potassium nickel phosphide (K4NiP2) [No. 166] by r²SCAN (remark: not the ground state) → conventional cell volume (hexagonal axes) 690.1 Å³, number of atoms in the cell 21
ZrO(CO3) [P21/m] by r²SCAN+rVV10 → conventional cell volume 143.5 Å³, number of atoms in the cell 12
cadmium mercury sulfide (CdHg5S6) [No. 1] by GGA-PBEsol → conventional cell volume (12 atoms) 275.9 Å³, volume per atom 23.00 Å³
CsSbWO6 [No. 74] by GGA-PBEsol → conventional cell volume 549.5 Å³, number of formula units Z 4